Q: What does PET-OMat-S (machine-learned potential) give for Rh2NiAl4 [R-3m]?
A: The enthalpy of formation is -0.81 eV atom⁻¹.

Task: estimate the r2SCAN meta-GGA result for BiMg2O2(AsO4) [Cmcm].
Answer: net magnetic moment μ 0.00 μB per atom

Q: What does r2SCAN meta-GGA give for La2InGa2 [P4/mbm]?
A: The electron occupation of the 5p subshell per indium atom is 2.0, the DOS-weighted average of E − E_F over occupied In 5p states is -1.92 eV, the electron occupation of the 4s subshell per gallium atom is 1.1, the DOS-weighted average of E − E_F over occupied Ga 4s states is -5.94 eV, the electron occupation of the 4p subshell per gallium atom is 2.1 and the DOS-weighted average of E − E_F over occupied Ga 4p states is -1.79 eV.

Q: What does r2SCAN meta-GGA give for Ti4AuSiC2 [P-6m2]?
A: The interband ε_2 at 3 eV is 13 and the interband ε_2 at 5 eV is 12.

Q: What does r2SCAN meta-GGA give for NiMn2S4 [Fd-3m]?
A: The D(E_F) is 0.36 per eV per atom.

Task: estimate the r²SCAN+SOC result for electron transport in BaLaCuSe2S [Cmcm].
Answer: Seebeck coefficient (1e+18 cm⁻³ doping, 600 K) -523 μV K⁻¹, Seebeck coefficient (1e+19 cm⁻³ doping, 600 K) -327 μV K⁻¹ and Seebeck coefficient (1e+20 cm⁻³ doping, 600 K) -146 μV K⁻¹

Task: estimate the r2SCAN meta-GGA result for α-EuB3O6 (remark: has imaginary modes).
Answer: min. phonon freq. (imag. as negative) -37 cm⁻¹

Q: What does r²SCAN+rVV10 give for C2H8Cl2CoN4S2 [Cc]?
A: The effective DOS N_v (T = 300 K) is 1.8e+20 cm^-3, the separation of the two highest valence bands in the VBM spin channel is 0.00 eV and the energy distance to the opposite-spin VBM is 0.55 eV.

Q: What does DFT (PBEsol) give for PbSnCd2Se4 [R3m]?
A: The calculated electronic band gap is 0.00 eV.

Q: What does r2SCAN meta-GGA give for Zn2GeSiP4 [I-4]?
A: The V_zz(Ge) is -0.24 ×10²¹ V/m², the asymmetry parameter of the electric field gradient at Ge is 0.00, the magnitude of the Ge quadrupole coupling constant is 1.14 MHz, the highest NQR transition frequency for Ge is 0.191 MHz, the V_zz(Si) is 0.059 ×10²¹ V/m² and the asymmetry parameter of the electric field gradient at Si is 0.00.

Q: What does r2SCAN meta-GGA give for ZnGa2S4 [P-42m] (T/K = 300)?
A: The 50% thermal conductivity accumulation frequency is 56 cm⁻¹ and the 90% thermal conductivity accumulation frequency is 107 cm⁻¹.

Task: estimate the r²SCAN+rVV10 result for the 119Sn Mössbauer spectrum of BaZnSn2F8 [P-1].
Answer: chemical isomer shift of tin relative to SnO2 or CaSnO3 3.85 mm/s, Sn quadrupole splitting 1.60 mm/s, V_zz(Sn) -19.3 ×10²¹ V/m² and asymmetry parameter of the electric field gradient at Sn 0.06

Q: What does r2SCAN meta-GGA give for GaTi4N3 [P63/mmc]?
A: The free-carrier plasma frequency is 1.7 eV, the root-mean-square Fermi velocity is 0.29 ×10⁶ m/s, the N_↑(E_F) + N_↓(E_F) is 0.14 per eV per atom, the electron–phonon coupling constant λ is 0.13, the electron–phonon transport coupling constant λ_tr is 0.14 and the phonon energy ħω where cumulative λ_tr(ω) reaches λ_tr/2 is 33 meV.

Q: What does DFT (PBEsol) give for BaLa2Au [P4mm]?
A: The Debye temperature (elastic) is 146.3 K.

Task: estimate the r2SCAN meta-GGA result for Ba2TiO4 [I4/mmm].
Answer: d_NN(Ti–O) 1.97 Å and d_NN(Ba–O) 2.77 Å

Q: What does GAM give for CuPN2 [I-42d]?
A: The calculated electronic band gap is 2.22 eV.

Task: estimate the r²SCAN+rVV10 result for C11H16N2O3 [P-1].
Answer: d_NN(H–O) 0.99 Å, d_NN(C–H) 1.08 Å, d_NN(C–O) 1.26 Å and d_NN(C–N) 1.36 Å

Q: What does r2SCAN meta-GGA give for LaCuSi3 [I4mm]?
A: The σ_abs/V for a small spherical nanoparticle in water at λ = 400–700 nm is 11 μm²/μm³ and the σ_abs/V for a small spherical nanoparticle in water at λ = 700–1350 nm is 3.6 μm²/μm³.

Q: What does r2SCAN meta-GGA give for La(CO3)F [P-62m]?
A: The E above hull is 0.0 meV per atom, the cohesive energy of the solid is 6.42 eV atom⁻¹ and the crystal density is 4.84 g/cc.

Task: estimate the AM05 result for Ti2SnN [P63/mmc] ((0001) in-plane biaxial strain of +2%).
Answer: average DOS within approximately ±0.2 eV of the Fermi level 0.701 states/eV per atom

Q: What does r2SCAN meta-GGA give for Y6NS5 [C2/m]?
A: The interband ε_2 at 3 eV is 1.6 and the interband ε_2 at 5 eV is 4.6.

Q: What does r²SCAN+rVV10 give for NiAu2Sb6 [P-31m]?
A: The enthalpy of formation is -0.03 eV atom⁻¹.

Q: What does r2SCAN meta-GGA give for Co3InSnS2 [R-3m]?
A: The 11 component of the elastic stiffness tensor in Voigt notation is 209 GPa, the 12 component of the elastic stiffness tensor in Voigt notation is 71.8 GPa, the 13 component of the elastic stiffness tensor in Voigt notation is 63.7 GPa, the 33 component of the elastic stiffness tensor in Voigt notation is 206 GPa, the 44 component of the elastic stiffness tensor in Voigt notation is 66.6 GPa and the 14 component of the elastic stiffness tensor in Voigt notation is -12.2 GPa.

Task: estimate the r2SCAN meta-GGA result for EuHf(AsO4)2 [C2].
Answer: magnitude of the Hf quadrupole coupling constant 1620 MHz, highest NQR transition frequency for Hf 344 MHz, V_zz(As) -7.67 ×10²¹ V/m², asymmetry parameter of the electric field gradient at As 0.21, magnitude of the As quadrupole coupling constant 57.7 MHz and highest NQR transition frequency for As 29.0 MHz

Q: What does r²SCAN+rVV10 give for K2Pu2VS6 [C2/m]?
A: The d_NN(V–S) is 2.51 Å, the d_NN(Pu–S) is 2.70 Å and the d_NN(K–S) is 3.14 Å.

Task: estimate the r2SCAN meta-GGA result for Chevrel phase YbMo6Se8.
Answer: DOS-weighted average of E − E_F over occupied Se 4p states -3.47 eV

Q: What does r²SCAN+rVV10 give for Mg2ScCl6 [P-1]?
A: The J_s is 0.057 T.

Q: What does r2SCAN meta-GGA give for Pd3AgSe [Pa-3]?
A: The shear modulus G is 22.9 GPa, the modulus of elasticity is 64.8 GPa, the Poisson's ratio σ is 0.41, the crystal density is 10.2 g/cc, the inverse volume compressibility is 125 GPa and the universal elastic anisotropy index is 0.34.

Task: estimate the HSE06 hybrid DFT result for MgTiN2 [I41/amd].
Answer: calculated electronic band gap 0.76 eV

Q: What does r²SCAN+rVV10 give for TbRh3B2 [P6/mmm]?
A: The bulk modulus K is 233 GPa.

Q: What does DFT (PBEsol) give for spinel Ni2GeO4 (external pressure of 8 GPa)?
A: The lowest optical phonon frequency at Γ (imaginary shown as negative) is 167.0 cm⁻¹.

Task: estimate the r2SCAN meta-GGA result for HfSn2 [P4/mmm].
Answer: net magnetic moment μ 0.00 μB per atom